DFT results

Tl2BaMnCl6 (P21/c); r2SCAN+U+rVV10; magnetisation μ_0M: 0.20 T
B₄Co₁₁Lu₃ (P6/mmm); r²SCAN; magnetisation μ_0M: 0.60 T
Ga₄La₃Sc₄ (Immm); r²SCAN; magnetisation μ_0M: 0.094 T; Fermi-level spin polarization: 39 %
NpO₆U₂ (P-3m1); r2SCAN+U; magnetisation μ_0M: 0.67 T
Fe₃LaSi₂ (P6₃/mmc); r²SCAN; magnetisation μ_0M: 0.74 T; Fermi-level spin polarization: -13 %
MnS₃Sn (Pnma); r2SCAN+rVV10; magnetisation μ_0M: 0.35 T; Fermi-level spin polarization: 81 %
F₈Pu₃ (Pm-3m); r2SCAN+U; magnetisation μ_0M: 0.99 T; Fermi-level spin polarization: 100 %
CsF₉Rb₃Zn₂ (P-3m1); r²SCAN; magnetisation μ_0M: 0.043 T; Fermi-level spin polarization: -100 %
Ag₂Ba₈Rh₃ (C2/m); r²SCAN; magnetisation μ_0M: 0.013 T; Fermi-level spin polarization: -20 %
BrCl₂Eu (Pm); r2SCAN+rVV10; magnetisation μ_0M: 0.67 T; Fermi-level spin polarization: 98 %
NaPtVO5 (C2/c); r²SCAN; magnetisation μ_0M: 0.016 T; Fermi-level spin polarization: -43 %
Fe₄ScW (F-43m); r²SCAN; magnetisation μ_0M: 1.13 T; Fermi-level spin polarization: 21 %
Ba8IrIn2 (C2/m); r²SCAN; magnetisation μ_0M: 0.049 T; Fermi-level spin polarization: -12 %
FeIrTi₂ (Fm-3m); r²SCAN; magnetisation μ_0M: 0.18 T; Fermi-level spin polarization: 52 %
Br₆K₃Ti (P2₁/c); r2SCAN+U+rVV10; magnetisation μ_0M: 0.036 T
AlCa₆Sb₂ (P-62m); r2SCAN+rVV10; magnetisation μ_0M: 0.040 T; Fermi-level spin polarization: 90 %